Simulation summary

tetragonal Ba2AgScO4 (space group P4/mmm) / HSE06 / magnetic moment 0.00 μB per atom
tetragonal MgMnNi4Au2N2 (space group I4/mmm) / LDA (remark: not the ground state) / magnetic moment 0.35 μB per atom
tetragonal LaFeSn3 (space group I4mm) / r2SCAN / magnetic moment 0.27 μB per atom
orthorhombic Sc5MgSi (space group Cmcm) / r2SCAN (remark: the magnetic order is undecided) / magnetic moment 0.27 μB per atom
B20 CoSi (space group P213) / rev-vdW-DF2 / magnetic moment 0.00 μB per atom
rhombohedral Ca3NiCl8 (space group R-3m) / r²SCAN+U+rVV10 / magnetic moment 0.00 μB per atom
rhombohedral Na3SmBr6 (11-20) surface (space group R-3), 3.7 Å film / PBEsol+SOC / magnetic moment 0.50 μB per atom
Ag2MgSiSe4 (space group Pc) / r2SCAN / magnetic moment 0.00 μB per atom
spinel Ho2CdS4 / r2SCAN (remark: 4f moments left out) / magnetic moment 0.00 μB per atom
Mg7Zn3Ni5O15 (space group I4mm) / HSE06 / magnetic moment 0.00 μB per atom
monoclinic NaNiO2 (space group P21/c), +4.5% shear strain between [100] and [010] / r2SCAN / magnetic moment 0.25 μB per atom
AgCuFeCrO4 (space group P2/m) / r²SCAN+U (remark: the magnetic order is undecided) / magnetic moment 0.25 μB per atom
hexagonal NpAlGa (space group P6/mmm), +3.6% biaxial strain in the (0001) plane, other dimensions held / TM (remark: doubtful) / magnetic moment 0.01 μB per atom
tetragonal Hf2TiN3 (space group I4/mmm) / r2SCAN / magnetic moment 0.00 μB per atom
rhombohedral Sr2Mg2Ni15 (space group R-3m) / r2SCAN / magnetic moment 0.36 μB per atom
Ag2BeSiO4 (space group I-4) / PBEsol / magnetic moment 0.00 μB per atom
SrTh(BO3)2 (space group Pmn21) / HSE06 / magnetic moment 0.00 μB per atom
monoclinic Cu2NiO2 (space group C2/c), spins 90° spiral / LDA+U / magnetic moment 0.00 μB per atom
tetragonal HfMn2Ga4 (space group I4/mmm) / r2SCAN / magnetic moment 0.00 μB per atom
orthorhombic Zn5MnPt6 (space group Immm) / PBEsol (remark: not the ground state) / magnetic moment 0.35 μB per atom
hexagonal Zr2Ti2GaC3 (space group P63/mmc) / r2SCAN / magnetic moment 0.00 μB per atom
monoclinic CuGeSiP3 (space group Cc) / r2SCAN / magnetic moment 0.00 μB per atom
tetragonal TaW2Mn4B4 (space group I4/mmm) / r2SCAN / magnetic moment 0.70 μB per atom
trigonal NaMgNpBr6 (space group P-31c) / r²SCAN+rVV10 / magnetic moment 0.44 μB per atom